crystal, space group, method, result, experimental value
BaAgO2, Cmcm, DFT-r2SCAN, D_calc 6.36 g/cm3; decomposition energy (negative if stable) 52 meV/atom; cohesive energy 4.22 eV atom⁻¹; electronic DOS g(EF) 0.16 per eV per atom, -
disilicon dinitride oxide, Pbcn, DFT-r2SCAN, D_calc 2.80 g/cm3; decomposition energy (negative if stable) -23 meV/atom; cohesive energy 6.18 eV atom⁻¹, "Si2ON2 (sinoite, Cmc21): density 2.84 g/cm³"
LiMnGeF7, C2, r2SCAN+rVV10, D_calc 3.70 g/cm3; cohesive energy 4.41 eV atom⁻¹, -
RbCuCoS2, I-4m2, DFT-r2SCAN, D_calc 4.39 g/cm3; decomposition energy (negative if stable) -4 meV/atom; cohesive energy 3.81 eV atom⁻¹, -
Ti5CuP3, Amm2, DFT-PBEsol, D_calc 5.31 g/cm3; electronic DOS g(EF) 0.47 per eV per atom, -
ZrSnTe, P4/nmm, HSEsol, D_calc 7.96 g/cm3; decomposition energy (negative if stable) -70 meV/atom, "density 7.826 g/cm³ (tetragonal, calculated from X-ray cell)"
Rb2B11C, P4mm, DFT-r2SCAN, D_calc 3.34 g/cm3; cohesive energy 5.58 eV atom⁻¹; electronic DOS g(EF) 0.14 per eV per atom, -
NH3F, R-3m, rev-vdW-DF2, D_calc 1.47 g/cm3; decomposition energy (negative if stable) 118 meV/atom, -
MgPt3O4, C2/m, DFT-r2SCAN, D_calc 11.83 g/cm3; decomposition energy (negative if stable) 29 meV/atom; cohesive energy 4.88 eV atom⁻¹; electronic DOS g(EF) 0.09 per eV per atom, -
AgCoF3, Cmmm, r2SCAN+U, D_calc 6.05 g/cm3; decomposition energy (negative if stable) 84 meV/atom, -
Na3LaI6, C2, r2SCAN+rVV10, D_calc 4.13 g/cm3; decomposition energy (negative if stable) 33 meV/atom; cohesive energy 3.19 eV atom⁻¹, -
Ta2MoBC2, Cmcm, DFT-PBEsol, D_calc 12.72 g/cm3; electronic DOS g(EF) 0.30 per eV per atom, -
In5Sn, R32, DFT-PBEsol, D_calc 7.423 g/cm3; mean nearest-neighbour distance 3.278 Å; cell length a 5.678 Å; c 16.65 Å; avg. NN distance at the In site (12 neighbors) 3.319 Å, -
C54-titanium disilicide, -, DFT-r2SCAN, D_calc 4.12 g/cm3; cohesive energy 5.20 eV atom⁻¹; electronic DOS g(EF) 0.35 per eV per atom, density 4 g/cm³ (300 K)
cesium hexachloroantimonate, R-3, r2SCAN+rVV10, D_calc 3.36 g/cm3; decomposition energy (negative if stable) 14 meV/atom; cohesive energy 2.81 eV atom⁻¹, -
Cs2Zn(SeO3)2, R-3m, r2SCAN+rVV10, D_calc 5.17 g/cm3; decomposition energy (negative if stable) -1 meV/atom; cohesive energy 3.81 eV atom⁻¹, -
MgCoO2, C2/m, DFT-r2SCAN, D_calc 5.10 g/cm3; decomposition energy (negative if stable) 63 meV/atom; cohesive energy 5.05 eV atom⁻¹, -
magnesium dimolybdate, R-3, DFT-r2SCAN, D_calc 2.87 g/cm3; cohesive energy 5.59 eV atom⁻¹, -
rock-salt ScBi, Fm-3m, DFT-PBEsol, D_calc 8.039 g/cm3; mean nearest-neighbour distance 2.971 Å; cell length a 5.942 Å; avg. NN distance at the Bi site (6 neighbors) 2.971 Å, "a = 5.954 Å (NaCl type, X-ray diffraction)"
MnCr2VSe6, R-3, DFT-r2SCAN, D_calc 5.41 g/cm3; decomposition energy (negative if stable) 34 meV/atom; cohesive energy 3.86 eV atom⁻¹; electronic DOS g(EF) 0.38 per eV per atom, -
NSF3, Pnma, r2SCAN+D4, D_calc 2.32 g/cm3; decomposition energy (negative if stable) 435 meV/atom, -
monoclinic double perovskite Sr2CaMoO6, -, DFT-r2SCAN, D_calc 4.90 g/cm3; decomposition energy (negative if stable) -21 meV/atom; cohesive energy 5.77 eV atom⁻¹, -
Li5Ba3Zn4, P3m1, DFT-r2SCAN, D_calc 3.53 g/cm3; decomposition energy (negative if stable) 42 meV/atom; cohesive energy 1.76 eV atom⁻¹; electronic DOS g(EF) 0.61 per eV per atom, -
Pb2PtI6, P21/c, r2SCAN+rVV10, D_calc 7.03 g/cm3; cohesive energy 2.85 eV atom⁻¹, -